Calculated properties

r2SCAN+rVV10 predicts that I41md NbP(001) on I41md TaP(001), fit 2 has a shortest film–substrate distance of 2.73 Å.

r2SCAN+rVV10 predicts that Nb5Te4 (100) [I4/m] grown on ZnTe (110) [F-43m] has a shortest film–substrate distance of 3.01 Å and an interface dipole potential step ΔV of -0.0854 eV.

r2SCAN+rVV10 predicts that I41md TaP(001) on Im-3m K(100) has a shortest film–substrate distance of 3.52 Å and a ΔΦ (film relative to the substrate) of 2.21 eV.

r2SCAN+rVV10 gives C (111) [Fd-3m] grown on GeO2 (101) [P42/mnm], lattice match 2 a shortest film–substrate distance of 1.41 Å.

r2SCAN+rVV10 predicts that NiB (010) [Cmcm] grown on As2O5 (100) [P212121] has a shortest film–substrate distance of 1.86 Å and an interface dipole potential step ΔV of -1.24 eV.

r2SCAN+rVV10 gives ZrTe (10-11) [P-6m2] grown on TiO2 (101) [I41/amd] a shortest film–substrate distance of 2.20 Å and an interface dipole potential step ΔV of -1.72 eV.

r2SCAN+rVV10 predicts that NiAs (10-11) [P63/mmc] grown on InS (100) [Pnnm] has a shortest film–substrate distance of 2.18 Å.

r2SCAN+rVV10 predicts that NbN (10-10) [P-6m2] grown on SrTiO3 (100) [Pm-3m] has a shortest film–substrate distance of 1.88 Å and an interface dipole potential step ΔV of 1.28 eV.

r2SCAN+rVV10 gives Fd-3m YNi2(110) on Pm-3m K3AuO(110) a shortest film–substrate distance of 2.04 Å and an interface dipole potential step ΔV of 2.83 eV.

r2SCAN+rVV10 predicts that I4/mmm TiAl3(001) on Pnma CaTiO3(010) has a shortest film–substrate distance of 1.91 Å and an interface dipole potential step ΔV of 0.336 eV.

r2SCAN+rVV10 gives I41md NbP(001) on Fdd2 Ag2O3(010) a shortest film–substrate distance of 1.82 Å.

r2SCAN+rVV10 gives P-6m2 WN(10-10) on P63/mmc InSe(0001) a shortest film–substrate distance of 3.22 Å and an interface dipole potential step ΔV of -0.00561 eV.

r2SCAN+rVV10 predicts that Cu2O (110) [Pn-3m] grown on InAs (110) [F-43m] has a shortest film–substrate distance of 2.29 Å and an interface dipole potential step ΔV of -0.36 eV.

r2SCAN+rVV10 predicts that SrMg2Sb2 (0001) [P-3m1] grown on SiC2N4 (111) [Pn-3m] has a shortest film–substrate distance of 2.13 Å.

r2SCAN+rVV10 predicts that YZn (100) [Pm-3m] grown on Sr3Sn2O7 (100) [Cmcm] has a shortest film–substrate distance of 2.16 Å and an interface dipole potential step ΔV of 2.21 eV.

r2SCAN+rVV10 gives ScAlO3 (100) [Pnma] grown on SiO2 (100) [P41212] a shortest film–substrate distance of 1.61 Å.